Simulation summary

| Formula | Symmetry | Theory | Remark | Result |
|---|---|---|---|---|
| Sn4PbSeTe4 | R3m | DFT-PBEsol | - | cell volume V (hexagonal axes) 915.6 Å³; number of formula units Z 3 |
| Ba2HfTiO6 | P4mm | DFT-HSE06 | - | cell volume V (10 atoms) 137.4 Å³ |
| SrNdCuGaO5 | Cm | DFT-r2SCAN | - | cell volume V 478.4 Å³; number of atoms in the cell 36 |
| Li8Cu3AlSi4 | P-43m | DFT-r2SCAN | - | cell volume V 203.5 Å³; number of formula units Z 1 |
| In2AlGaS2Se2 | Pm | r2SCAN+D3(BJ) | - | cell volume V 204.1 Å³; number of formula units Z 1 |
| TlAgV2O6 | C2/c | DFT-HSE06 | - | cell volume V 652.4 Å³; number of atoms in the cell 40 |
| wolframite NiWO4 | - | DFT-r2SCAN | not the ground state | cell volume V (Z = 2) 127.2 Å³ |
| Bi3SbTe6 | R-3m | PBE+D3(BJ) | - | cell volume V (hexagonal axes, Z = 6) 1985 Å³ |
| LiCoGa2 | Fm-3m | DFT-r2SCAN | - | cell volume V 197.6 Å³; number of formula units Z 4 |
| MoIr3 | P63/mmc | DFT-r2SCAN | - | cell volume V (Z = 2) 115.0 Å³; volume per atom 14.37 Å³ |
| ZrTiV3Ir | R3m | HSEsol | - | cell volume V (hexagonal axes, 18 atoms) 272.9 Å³; volume per atom 15.16 Å³ |
| Y4InN5 | R-3m | DFT-r2SCAN | - | cell volume V (hexagonal axes) 426.8 Å³; number of formula units Z 3 |